With r²SCAN, we obtain for Hf3Co4Si4 in Immm a sizes of spin moments (with spin-orbit coupling, Co) of 0.56 μB and a net spin moment (with spin-orbit coupling) of 1.88 μB per formula unit. With r2SCAN+rVV10 shifted to the HSE06 gap, we obtain for SbTeY in Pnma, #62 a refractive index at long wavelengths of 4.20, an electronic permittivity of 17.6, a refractive index at 589 nm of 4.59, a birefringence at long wavelengths of 0.862, a birefringence at 589 nm of 1.239 and an onset of direct absorption at 1 per μm of 1.02 eV. Calculations on a $\mathrm{O_{i}}$ center in CoO$_6$Sr$_2$Ta in Fm$\bar{3}$m, #225 with r2SCAN with HSE06 band edges (remark: further charges may be stable) yield a transition level above valence band (0/-1) of 2.99 eV, a transition level below conduction band (0/-1) of 0.99 eV, a transition level above valence band (-1/-2) of 3.21 eV and a transition level below conduction band (-1/-2) of 0.77 eV. Calculations on C$_6$Ga$_5$In$_3$ in Pm, #6 with r²SCAN yield a mean distance from Ga to its 3 nearest neighbours of 2.078 Å. Calculations on full-Heusler MnRh$_2$Sn with r²SCAN yield a sizes of spin moments (with spin-orbit coupling, Rh) of 0.51 μB, a sizes of spin moments (with spin-orbit coupling, Mn) of 4.01 μB and a net spin moment (with spin-orbit coupling) of 5.02 μB per formula unit. Calculations on EuFe$_6$O$_{34}$P$_8$Rb$_7$ in P$\bar{1}$, #2 with r2SCAN+U yield a mean Bader basin volume (Rb) of 27.0 Å³, a mean Bader basin volume (Eu) of 15.5 Å³, a mean Bader basin volume (Fe) of 8.3 Å³, a mean Bader basin volume (P) of 2.8 Å³ and a mean Bader basin volume (O) of 16.1 Å³. With r²SCAN, we obtain for CaLa2Mg in Immm a states at the Fermi level per eV per atom of its element (Ca 3d) of 0.45, a states at the Fermi level per eV per atom of its element (La 5d) of 1.04 and a states at the Fermi level per eV per atom of its element (La 4f) of 0.086. With MACE-MPA-0 (machine-learned potential), we obtain for AlNbTi in P6$_3$/mmc, #194 (strained +3.6% in shear between [11$\bar{2}$0] and [1$\bar{1}$00]) a lowest optical phonon at the zone centre (negative if imaginary) of 88.70 cm⁻¹. With r2SCAN+rVV10, we obtain for C$_7$H$_{11}$CuI$_2$N$_2$ in C2/m, #12 a hole mass (along b) of 18 m_e. Calculations on Cs2TlAsBr6 in Fm-3m with r2SCAN+rVV10 yield a computed band gap of 1.02 eV. With RPA+ on r2SCAN's orbitals, we obtain for $\mathrm{Pt_{i}}$ migration in 3C-CSi (neutral) (remark: this method missed its lab check) a migration barrier (in all three dimensions) of 2.25 eV. With HSE, we obtain for rock-salt AlP in Fm-3m (remark: without LO-TO splitting) a highest zone-center phonon frequency of 225 cm⁻¹. In experiments on AlP (sphalerite, F-43m), the zone-centre TO phonon is 439 cm⁻¹ (298 K). Calculations on Al$_4$GaV$_4$ in I4/mmm, #139 with r²SCAN yield a unscreened plasma energy of free electrons of 2.91 eV, a least unscreened plasma energy over polarisations of 2.52 eV, a lowest plasmon of 17.36 eV, a sunlight absorbed by an opaque piece of 47 %, a daylight through a 10 nm film of 16 % and a width of hyperbolic range of 0.00 eV. Calculations on glassy Ge$_{10}$As$_5$Te$_{40}$Se$_{45}$ (at.%) with r2SCAN+rVV10 (remark: a learned potential made the glass) yield a static dielectric constant of 20.2. With r²SCAN, we obtain for Pd$_3$Sb$_4$U$_3$ in I$\bar{4}$3d, #220 an energy above hull of 0.0 meV/atom, a cohesive energy of 4.63 eV/atom, a density of 10.79 g/cm³ and a formation energy with spin-orbit coupling of -0.742 eV/atom. With HSE, we obtain for MnS$_4$Ti in P2/m, #10 a computed layer band gap of 0.65 eV.